We ran r2SCAN+rVV10 on Pnma Sb2S3(100) on I41/a CaMoO4(001) and found that its work of separation is 0.263 J/m^2, its shortest interatomic distance across the interface is 2.76 Å and its interface dipole potential step ΔV is -0.168 eV.
We ran r2SCAN+rVV10 on Fm-3m LaS(100) on Ama2 Sr2SnS4(100) and found that its shortest interatomic distance across the interface is 2.78 Å and its interface dipole potential step ΔV is -0.35 eV.